Calculated properties

According to r2SCAN, FrK4F5 (C2/m) has an electron effective mass of 0.48 electron masses.
According to r²SCAN+rVV10, As2P (C2/m) (at 600 K) has a frequency below which heat is carried in 100 nm grains (50%) of 63 cm-1 and a frequency below which heat is carried in 100 nm grains (90%) of 133 cm-1.
According to r²SCAN, against HSE06's band edges, an O vacancy defect (VO) in sodalite-type C4A3 has a O vacancy's donor level below the conduction-band bottom of 1.77 eV and a defect's deepest level, from the nearer band edge of 1.77 eV.
According to r2SCAN, ordered CdS0.6Se0.4 (Immm) (+0.75% shear strain between [001] and [100]) has a calculated smallest direct gap of 0.468 eV.
At the r²SCAN+rVV10 level, Ge3Te2Cl6 (P-1) shows a density of 3.28 g/cm³, an energy above competing phases of 40 meV/atom and a cohesive energy of 3.04 eV/atom.
According to r2SCAN, RbK2CdH5 (I4/mcm) has an electron effective mass of 0.65 electron masses.
At the r2SCAN level, a dilute Si solute in Ni3Cu (Pm-3m) (remark: it replaces Cu) shows a heat of solution at saturation of -0.11 eV and a change of volume of -1.3 Å³ per solute atom.
At the r2SCAN level, the 99Ru Mössbauer spectrum of TiNbRu (Cmcm) shows an isomer shift against Ru metal (Ru) of 0.03 mm/s, a quadrupole coupling (Ru) of 0.22 mm/s, a field gradient Vzz (Ru) of 2.84 ×10²¹ V/m² and a field gradient's asymmetry (Ru) of 0.59.
According to r²SCAN+rVV10, Si–Al–B–Mg–O glass (18.4 at.% Si, 6.4 at.% Al, 6.4 at.% B, 6.4 at.% Mg and 62.4 at.% O) (remark: a learned potential made the glass) has a longitudinal speed of sound of 6.06 km/s and a transverse speed of sound of 3.47 km/s.
At the r²SCAN with HSE06 band edges level, N on O's site in LiZn(CO3)(OH) (Pmn21) (site 2a at 0 0.15 0.2) (remark: further charges may be stable) shows a zero phonon line (electron capture at charge 0) of 3.01 eV, a relaxation energy (electron capture at charge 0) of 1.16 eV, a mean phonon energy (electron capture at charge 0) of 107 meV, a lower bound on the Huang Rhys factor (electron capture at charge 0) of 10.9, a classical barrier to nonradiative capture (electron capture at charge 0) of 0.74 eV and an emission peak if radiative (electron capture at charge 0) of 1.85 eV.
According to r2SCAN, SrRhO2 (Cmcm) has an interband ε2 (0.5 eV) of 0.72, an interband ε2 (0.75 eV) of 1.1, an interband ε2 (1 eV) of 1.4, an interband ε2 (1.25 eV) of 1.7, an interband ε2 (1.5 eV) of 1.8 and an interband ε2 (2 eV) of 0.86.
According to r2SCAN, Fe3Ni (Fm-3m) has a formation energy of 0.0 eV per atom.
At the r²SCAN+rVV10 level, Na3USb3Se8 (R-3m) shows a field gradient Vzz (Na) of -0.156 ×10²¹ V/m², a field gradient's asymmetry (Na) of 0.46, a quadrupole coupling size (Na) of 0.392 MHz, a highest NQR line (Na) of 0.203 MHz, a field gradient Vzz (Sb) of -3.03 ×10²¹ V/m² and a field gradient's asymmetry (Sb) of 0.71.
At the r²SCAN+rVV10 level, ordered CdSe0.25S0.75 (Pmn2_1) shows a rms displacement along one axis at 298 K (Cd) of 0.141 Å, a rms displacement along one axis at 298 K (Se) of 0.127 Å and a rms displacement along one axis at 298 K (S) of 0.124 Å.
According to r2SCAN, SrLaAu2 (Amm2) has a mean Bader basin volume (Sr) of 19.7 Å³, a mean Bader basin volume (La) of 24.9 Å³ and a mean Bader basin volume (Au) of 34.4 Å³.
According to r²SCAN+rVV10, the Rb2PtS2 (011)/BeSe (111)A interface, lattice match 3 has a work of separation of 0.698 J/m², a shortest distance across of 2.22 Å and an interface dipole of -3.06 eV.
According to PBEsol, Y2Au3Si (Pmm2) (+1% biaxial strain in the (100) plane) has a volume of 20 Å³ per atom.
According to r²SCAN+U shifted to the HSE06 gap, Ba2CaYCo8O14 (P1) has a refractive index at 589 nm (at 29° from a) of 2.21, a refractive index at 589 nm (at 27° from c) of 2.29 and a refractive index at 589 nm (at 58° from b) of 2.32.
At the r2SCAN level, BaRh2P2 (I4/mmm) shows a field gradient Vzz (Ba) of -8.66 ×10²¹ V/m², a field gradient's asymmetry (Ba) of 0.00, a quadrupole coupling size (Ba) of 49.4 MHz, a highest NQR line (Ba) of 24.7 MHz, a field gradient Vzz (P) of -2.61 ×10²¹ V/m² and a field gradient's asymmetry (P) of 0.00.
According to r²SCAN+rVV10, NpOI (P4/nmm) has a layer spacing in the crystal of 8.92 Å and a shortest contact between layers of 4.21 Å.
According to PBEsol+D3, Ga5Al3P5As3 (Pm) has a calculated band gap of 0.5 eV.
According to r²SCAN+rVV10, EuAuSb (P6_3/mmc) (remark: metallic, and in good metals electrons carry most of the heat) has a bulk over shear modulus of 1.92, a longitudinal sound speed of 3.21 km/s, a transverse sound speed of 1.78 km/s, a mean sound speed of 1.98 km/s, a Debye temperature of 199 K and a minimum lattice thermal conductivity of 0.43 W/(m K).
At the r²SCAN with HSE06 band edges level, Co on Ti's site in β-Al2TiO5 (Cmcm) (in the growth that favours it most) shows a formation energy with Fermi level in mid gap of 1.16 eV.
At the r2SCAN level, WCrB (Pnma) shows a colour CIELAB (L*) of 77, a colour CIELAB (a*) of 1, a colour CIELAB (b*) of 1 and a colour CIELAB (C*) of 1.
At the PET-MAD-S 1.6 (machine-learned potential) level, MgAlInS2Te2 (C2) shows a volume of 29 Å³ per atom.
According to r2SCAN, RuIr5Ga6 (Immm) has a states at Fermi level with spin-orbit coupling of 0.13 per eV per atom.
According to r2SCAN, Cr2ZrO8 (Pmn2_1) (remark: signs depend on the cell's orientation) has a piezoelectric strain coefficient (d15) of 1.5 pC/N, a piezoelectric strain coefficient (d24) of -4.7 pC/N, a piezoelectric strain coefficient (d31) of 1.0 pC/N, a piezoelectric strain coefficient (d32) of -5.0 pC/N and a piezoelectric strain coefficient (d33) of 4.5 pC/N.
According to PBEsol+DMFT, Fe3Cd2B2 (Cmmm) has a largest lasting moment of a d shell in the paramagnet of 2.331 μB and a largest instantaneous moment of a d shell of 2.558 μB.
At the r²SCAN+rVV10 with HSE06 band edges level, Cl on S's site in Ba3ThSe5S2 (Imm2) shows a zero phonon line (electron capture at charge 0) of 1.62 eV, a relaxation energy (electron capture at charge 0) of 0.63 eV, a mean phonon energy (electron capture at charge 0) of 21 meV, a lower bound on the Huang Rhys factor (electron capture at charge 0) of 30.1, a classical barrier to nonradiative capture (electron capture at charge 0) of 0.39 eV and an emission peak if radiative (electron capture at charge 0) of 0.99 eV.
According to r2SCAN, the (101) surface of chalcopyrite MgSnP2 (terminated by a half-occupied layer of P over Mg, P and Sn) has a calculated gap at face of 1.17 eV.
At the vdW-DF3-opt2 level, Cs3VTe4 (I-43m) shows a calculated band gap of 0.8 eV.
At the PET-OMat-S (machine-learned potential) level, Mg4Ag2Au4InPb (P2/m) (remark: without LO-TO splitting) shows a highest zone-center phonon of 237 cm⁻¹.